r²SCAN predicts that trigonal aluminium monotelluride (No. 164) has a r2SCAN band gap without spin-orbit coupling of 1.19 eV.
r²SCAN gives monoclinic AlCs₃As₂ (No. 14) a r2SCAN band gap without spin-orbit coupling of 1.27 eV.
r²SCAN predicts that tetragonal Ag₂LiPS₄ (No. 82) has a r2SCAN band gap without spin-orbit coupling of 2.13 eV.
r²SCAN gives hexagonal LaSiO₃F (No. 190) a r2SCAN band gap without spin-orbit coupling of 5.50 eV.
r²SCAN gives tetragonal SnMgTl₂S₄ (No. 121) a r2SCAN band gap without spin-orbit coupling of 1.14 eV.
r²SCAN predicts that orthorhombic AgY₂RbSe₄ (No. 63) has a r2SCAN band gap without spin-orbit coupling of 1.50 eV.
r²SCAN predicts that BeAl2B28 (P1) has a r2SCAN band gap without spin-orbit coupling of 0.85 eV.
r²SCAN predicts that SrMg30ZnO32 (P4/mmm) has a r2SCAN band gap without spin-orbit coupling of 4.61 eV.